At the r2SCAN with HSE06 band edges level, interstitial O in LiNbO3-type MgTiO3 (R3c) (remark: further charges may be stable) shows a PL FWHM (300 K, hole capture, initial charge -2) of 0.65 eV.
At the r2SCAN with HSE06 band edges level, the point defect N$_{\mathrm{O}}$ in Ba$_4$RhSbO$_8$ (#65) (site 8o at 0.25 0 0.26) shows a PL FWHM (300 K, hole capture, initial charge -1) of 0.47 eV.
According to r2SCAN with HSE06 band edges, the point defect F$_{\mathrm{O}}$ in La$_2$SiO$_5$ (#15) (site 4e at 0 0.25 0.25) has a PL FWHM (300 K, hole capture, initial charge 0) of 0.58 eV.
According to r2SCAN with HSE06 band edges, the point defect Cu$_{\mathrm{Zn}}$ in ZnS (#156) (site 1b at 1/3 2/3 0.75) (remark: further charges may be stable) has a PL band width W(300 K) for electron capture by the 0 state of 0.27 eV.
At the r2SCAN with HSE06 band edges level, Be vacancy in BeSiP2 (I-42d) (remark: further charges may be stable) shows a PL band width W(300 K) for electron capture by the +2 state of 0.28 eV.
According to HSE06, the point defect Nb$_{\mathrm{Zr}}$ in tetragonal ZrO$_2$ has a PL FWHM (300 K, hole capture, initial charge 0) of 0.68 eV.
At the HSE06 level, the point defect As$_{\mathrm{Ta}}$ in B-Ta$_2$O$_5$ shows a PL band width W(300 K) for electron capture by the +1 state of 0.79 eV.
According to r2SCAN+rVV10 with HSE06 band edges, Te on Ge's site in MgGeTe2 (R-3m) (remark: further charges may be stable) has a PL band width W(300 K) for electron capture by the +1 state of 0.23 eV.
According to r2SCAN with HSE06 band edges, the point defect Mg$_{\mathrm{i}}$ in high-pressure clinoenstatite (MgSiO$_3$) (#15) (remark: further charges may be stable) has a PL FWHM (300 K, hole capture, initial charge 0) of 0.95 eV.
At the r2SCAN with HSE06 band edges level, Ga on Ta's site in wolframite-type GaTaO4 (P2/c) (remark: further charges may be stable) shows a PL band width W(300 K) for electron capture by the -1 state of 0.68 eV.
At the r2SCAN with HSE06 band edges level, Ni on Sr's site in orthorhombic Sr2Si (Pnma) (site 4c at 0.15 0.25 0.58) (remark: further charges may be stable) shows a PL FWHM (300 K, hole capture, initial charge +1) of 0.21 eV.
According to r2SCAN with HSE06 band edges, the point defect N$_{\mathrm{O}}$ in ferroelectric orthorhombic HfO$_2$ (site 4a at 0.13 0.43 0.36) (remark: further charges may be stable) has a PL band width W(300 K) for electron capture by the 0 state of 0.69 eV.
According to r2SCAN with HSE06 band edges, a vanadium substitutional on Ti in rutile TiO$_2$ has a PL FWHM (300 K, hole capture, initial charge 0) of 0.62 eV.
According to r2SCAN with HSE06 band edges, the point defect Mn$_{\mathrm{Cu}}$ in BaCuSF (#129) has a PL FWHM (300 K, hole capture, initial charge 0) of 0.35 eV.
According to r2SCAN+rVV10 with HSE06 band edges, the point defect Ni$_{\mathrm{Cu}}$ in chalcopyrite CuGaTe$_2$ (#122) has a PL FWHM (300 K, hole capture, initial charge -1) of 0.17 eV.
According to r2SCAN with HSE06 band edges, C on O's site in Li2Mg2P3O9N (P213) (site 12b at -0.01 0.63 0.1) has a PL FWHM (300 K, hole capture, initial charge -1) of 0.85 eV.
According to r2SCAN with HSE06 band edges, the point defect V$_{\mathrm{O}}$ in Ba$_2$GaNbO$_6$ (#225) has a PL FWHM (300 K, hole capture, initial charge +1) of 0.62 eV.
According to r2SCAN with HSE06 band edges, F on O's site in Ti3W(PO4)6 (R3) (site 9b at 0.02 0.82 0.05) (remark: further charges may be stable) has a PL FWHM (300 K, hole capture, initial charge 0) of 0.72 eV.
At the r2SCAN with HSE06 band edges level, a vanadium substitutional on Ca in CaAs$_2$O$_6$ (#162) (remark: further charges may be stable) shows a PL FWHM (300 K, hole capture, initial charge 0) of 0.61 eV.
According to r2SCAN with HSE06 band edges, the point defect Al$_{\mathrm{Si}}$ in YSi$_3$N$_5$ (#19) (site 4a at 0.04 0.96 0.04) (remark: further charges may be stable) has a PL band width W(300 K) for electron capture by the 0 state of 0.59 eV.
At the r2SCAN with HSE06 band edges level, the point defect Zr$_{\mathrm{Dy}}$ in DyMoO$_4$Cl (#12) (remark: further charges may be stable) shows a PL FWHM (300 K, hole capture, initial charge 0) of 0.72 eV.
At the r2SCAN+rVV10 with HSE06 band edges level, the point defect Li$_{\mathrm{i}}$ in shcherbinaite (V$_2$O$_5$) (remark: further charges may be stable) shows a PL FWHM (300 K, hole capture, initial charge 0) of 0.43 eV.
According to r2SCAN with HSE06 band edges, the point defect Zr$_{\mathrm{Lu}}$ in SrLuCuS$_3$ (#63) (remark: further charges may be stable) has a PL FWHM (300 K, hole capture, initial charge 0) of 0.34 eV.
According to DD-RSH-CAM, O vacancy in HfZr3O8 (P1) (site 1a at 0.34 0.36 0.4) (remark: further charges may be stable) has a PL FWHM (300 K, hole capture, initial charge +1) of 0.64 eV.